DFT results

Compound & Symmetry & Method & Result \\
\hline
scandium thiophosphate & C2/m & r2SCAN+rVV10 & volume of the unit cell 542.6 Å³; number of atoms in the cell 24; volume per atom 22.61 Å³ \\
LiMn$_{5}$F$_{12}$ & Cmmm & PBE+U & volume of the unit cell (Z = 2) 466.6 Å³ \\